{"formula": "BaZrInSi2", "sg": "#65", "xc": "DFT-PBE", "cell volume (Z = 4) [Å³]": 495.0}
{"formula": "Ga4N3P", "sg": "#156", "xc": "DFT (r2SCAN)", "cell volume (8 atoms) [Å³]": 107.0}
{"formula": "VCo4Ni15", "sg": "P4/mmm", "xc": "DFT (r2SCAN)", "cell volume (20 atoms) [Å³]": 214.2}
{"formula": "delafossite LaCuO2", "sg": "#166", "xc": "revPBE", "cell volume (hexagonal axes, Z = 3) [Å³]": 225.0}
{"formula": "HgPt2O6", "sg": "#58", "xc": "DFT (r2SCAN)", "cell volume (18 atoms) [Å³]": 207.0}
{"formula": "Co2SiGe", "sg": "#26", "xc": "DFT-PBEsol", "cell volume [Å³]": 96.66, "number of formula units Z": 2}
{"formula": "LiSrLa5Mo2Tc3O18", "sg": "#1", "xc": "hybrid DFT (HSE06)", "cell volume [Å³]": 379.2, "number of formula units Z": 1}
{"formula": "MnPt(CN)2", "sg": "#166", "xc": "DFT-PBEsol", "cell volume (hexagonal axes) [Å³]": 205.6, "number of atoms in the cell": 18, "volume per atom [Å³]": 11.42}
{"formula": "NbW2CN2", "sg": "#187", "xc": "DFT-PBEsol", "cell volume [Å³]": 61.80, "number of atoms in the cell": 6}
{"formula": "MgBe2N2", "sg": "#164", "xc": "PET-OMat-S+D3(BJ) (machine-learned potential)", "cell volume [Å³]": 37.35, "number of atoms in the cell": 5}
{"formula": "B1 KCl", "xc": "DFT (LDA)", "cell volume [Å³]": 226.7, "number of formula units Z": 4, "volume per atom [Å³]": 28.34}
{"formula": "Cd3HgSeS3", "sg": "#44", "xc": "DFT-PBEsol", "cell volume [Å³]": 826.1, "number of formula units Z": 4}
{"formula": "CdHg5S2Se2Te2", "sg": "#5", "xc": "PET-OMat-S (machine-learned potential)", "cell volume [Å³]": 750.9, "number of atoms in the cell": 24}
{"formula": "RaCl2", "sg": "P4/nmm", "xc": "rev-vdW-DF2", "cell volume [Å³]": 190.0, "number of atoms in the cell": 6}
{"formula": "LiGaNb2O4", "sg": "P63/mmc", "xc": "DFT (r2SCAN)", "cell volume [Å³]": 173.6, "number of atoms in the cell": 16}
{"formula": "Ag2CuF4", "sg": "#64", "xc": "DFT (r2SCAN)", "cell volume (Z = 4) [Å³]": 431.7}
{"formula": "ordered Zr0.5Ti0.5TaNb2Ge2", "sg": "#25", "xc": "DFT-PBEsol", "cell volume [Å³]": 203.5, "number of atoms in the cell": 12}
{"formula": "Heusler FeCo2In", "xc": "DFT (r2SCAN)", "cell volume (16 atoms) [Å³]": 209.8}
{"formula": "HfZrGeC", "sg": "#187", "xc": "DFT (r2SCAN)", "cell volume [Å³]": 129.5, "number of atoms in the cell": 8}
{"formula": "ZrNbSe2Te2", "sg": "#10", "xc": "vdW-DF3-opt2", "cell volume (Z = 1) [Å³]": 152.9}
{"formula": "CuAl2SeTe3", "sg": "#1", "xc": "hybrid DFT (HSE06)", "cell volume [Å³]": 196.2, "number of formula units Z": 1}
{"formula": "CuPdSn8", "sg": "C222", "xc": "DFT-PBEsol", "cell volume (20 atoms) [Å³]": 468.5, "volume per atom [Å³]": 23.43}
{"formula": "Pd6PtGe2", "sg": "#166", "xc": "DFT (r2SCAN)", "cell volume (hexagonal axes, Z = 3) [Å³]": 416.3, "volume per atom [Å³]": 15.42}
{"formula": "Si2Te", "sg": "Cmcm", "xc": "optB86b-vdW", "cell volume [Å³]": 309.4, "number of formula units Z": 4, "volume per atom [Å³]": 25.78}